We ran PBEsol+D3 on cubic SZn (+2% biaxial strain in the (001) plane, other dimensions held) and found that its ΔE vs. the undeformed cell is 8.538 meV/atom and its mean in-plane normal stress in the tension-positive convention is 3.349 GPa.

When a neutral O vacancy (V$_{O}$) (next to 1 Re and 1 W) in O$_{6}$ReW (P4/mmm, #123) (32-atom cell, from the pure elements) is calculated with LDA, the formation enthalpy is 4.44 eV.